Simulation summary

[HSE06 with spin–orbit coupling] Cd2 O3 Zn1 [Imm2]: undoped Seebeck coefficient (900 K) = -523 μV/K
[HSE06 with spin–orbit coupling] Ge1 In1 S3 [C2/m]: undoped Seebeck coefficient (900 K) = -540 μV/K
[HSE06 with spin–orbit coupling] La4N2S3 [Pnnm]: undoped Seebeck coefficient (900 K) = -282 μV/K
[r2SCAN with spin–orbit coupling] BaIr2B2 [I4/mmm] (remark: The undoped crystal's own electrons and holes change the coefficient by 10 μV/K or more up to 10²¹ per cm³ at 300 K, up to 10²¹ at 600 K and up to 10²¹ at 900 K, and the second set's often at heavier doping and lower temperature too. Those values hang on the overlap, and on giving electrons and holes the same relaxation time. r2SCAN can close a real gap. HSE06 gives these bands no gap): undoped Seebeck coefficient (300 K) = 5 μV/K, undoped Seebeck coefficient (600 K) = 10 μV/K, undoped Seebeck coefficient (900 K) = 10 μV/K
[HSE06 with spin–orbit coupling] Ge1 Te1 [Pnma]: undoped Seebeck coefficient (a, 300 K) = -837 μV/K, undoped Seebeck coefficient (a, 600 K) = -528 μV/K, undoped Seebeck coefficient (a, 900 K) = -416 μV/K, undoped Seebeck coefficient (b, 300 K) = 610 μV/K, undoped Seebeck coefficient (b, 600 K) = 404 μV/K, undoped Seebeck coefficient (b, 900 K) = 324 μV/K
[r2SCAN with spin–orbit coupling] ZrS2 [R-3m] (remark: The undoped crystal's own electrons and holes change the coefficient by 10 μV/K or more up to 10¹⁸ per cm³ at 900 K, and the second set's often at heavier doping and lower temperature too. Those values hang on the gap, and on giving electrons and holes the same relaxation time. r2SCAN usually makes a gap too narrow. HSE06 gives these bands a gap of 1.58 eV): undoped Seebeck coefficient (600 K) = -258 μV/K, undoped Seebeck coefficient (900 K) = -172 μV/K
[r2SCAN with spin–orbit coupling] Al3 Cu1 P2 Se2 [P-4m2] (remark: The undoped crystal's own electrons and holes change the coefficient by 10 μV/K or more up to 10¹⁸ per cm³ at 900 K, and the second set's often at heavier doping and lower temperature too. Those values hang on the gap, and on giving electrons and holes the same relaxation time. r2SCAN usually makes a gap too narrow. HSE06 gives these bands a gap of 1.87 eV): undoped Seebeck coefficient (a, 600 K) = -555 μV/K, undoped Seebeck coefficient (a, 900 K) = -380 μV/K, undoped Seebeck coefficient (c, 600 K) = -760 μV/K, undoped Seebeck coefficient (c, 900 K) = -672 μV/K
[r2SCAN with spin–orbit coupling] In1 Na1 Se2 [R-3m]: undoped Seebeck coefficient (a, 900 K) = -356 μV/K, undoped Seebeck coefficient (c, 900 K) = -738 μV/K
[r2SCAN with spin–orbit coupling] Cu2 Se1 Te2 Zr1 [C2/m] (remark: The undoped crystal's own electrons and holes change the coefficient by 10 μV/K or more up to 10¹⁸ per cm³ at 300 K, up to 10¹⁹ at 600 K and up to 10²⁰ at 900 K, and the second set's often at heavier doping and lower temperature too. Those values hang on the gap, and on giving electrons and holes the same relaxation time. r2SCAN usually makes a gap too narrow. HSE06 gives these bands a gap of 0.60 eV): undoped Seebeck coefficient (third, 300 K) = -82 μV/K, undoped Seebeck coefficient (third, 600 K) = -89 μV/K, undoped Seebeck coefficient (third, 900 K) = -57 μV/K
[HSE06 with spin–orbit coupling] Al3 C3 Y1 [P6_3/mmc]: undoped Seebeck coefficient (600 K) = -100 μV/K, undoped Seebeck coefficient (900 K) = -114 μV/K
[HSE06 with spin–orbit coupling] BaCdGe [P63/mmc]: undoped Seebeck coefficient (a, 300 K) = -6 μV/K, undoped Seebeck coefficient (a, 600 K) = 8 μV/K, undoped Seebeck coefficient (a, 900 K) = 15 μV/K, undoped Seebeck coefficient (c, 300 K) = -45 μV/K, undoped Seebeck coefficient (c, 600 K) = -54 μV/K, undoped Seebeck coefficient (c, 900 K) = -56 μV/K
[r2SCAN with spin–orbit coupling] Ba2 S6 Ta1 Zr1 [P2_1/c] (remark: The undoped crystal's own electrons and holes change the coefficient by 10 μV/K or more up to 10²¹ per cm³ at 300 K, up to 10²¹ at 600 K and up to 10²¹ at 900 K, and the second set's often at heavier doping and lower temperature too. Those values, of which some even have their sign reversed, hang on the overlap, and on giving electrons and holes the same relaxation time. r2SCAN can close a real gap. HSE06 gives these bands no gap): undoped Seebeck coefficient (best conducting, 300 K) = -10 μV/K, undoped Seebeck coefficient (best conducting, 600 K) = -19 μV/K, undoped Seebeck coefficient (best conducting, 900 K) = -28 μV/K, undoped Seebeck coefficient (second, 300 K) = -11 μV/K, undoped Seebeck coefficient (second, 600 K) = -21 μV/K, undoped Seebeck coefficient (second, 900 K) = -30 μV/K
[r2SCAN with spin–orbit coupling] N1 P1 Sr3 [Pm-3m] (remark: The undoped crystal's own electrons and holes change the coefficient by 10 μV/K or more up to 10¹⁸ per cm³ at 900 K, and the second set's often at heavier doping and lower temperature too. Those values hang on the gap, and on giving electrons and holes the same relaxation time. r2SCAN usually makes a gap too narrow. HSE06 gives these bands a gap of 1.29 eV): undoped Seebeck coefficient (600 K) = -139 μV/K, undoped Seebeck coefficient (900 K) = -108 μV/K
[r2SCAN with spin–orbit coupling] Ag1 Cd1 In1 Se3 [Cm] (remark: The undoped crystal's own electrons and holes change the coefficient by 10 μV/K or more up to 10¹⁸ per cm³ at 300 K, up to 10¹⁹ at 600 K and up to 10²⁰ at 900 K, and the second set's often at heavier doping and lower temperature too. Those values, of which some even have their sign reversed, hang on the gap, and on giving electrons and holes the same relaxation time. r2SCAN usually makes a gap too narrow. HSE06 gives these bands a gap of 0.71 eV): undoped Seebeck coefficient (third, 300 K) = -346 μV/K, undoped Seebeck coefficient (third, 600 K) = -213 μV/K, undoped Seebeck coefficient (third, 900 K) = -181 μV/K
[HSE06 with spin–orbit coupling] As2 Ca1 Sr2 [Ibam]: undoped Seebeck coefficient (a, 900 K) = -961 μV/K, undoped Seebeck coefficient (b, 900 K) = -11 μV/K, undoped Seebeck coefficient (c, 900 K) = -346 μV/K
[r2SCAN with spin–orbit coupling] AgBiO2 [P21/m]: undoped Seebeck coefficient (best conducting, 900 K) = -441 μV/K, undoped Seebeck coefficient (second, 900 K) = -282 μV/K, undoped Seebeck coefficient (third, 900 K) = -527 μV/K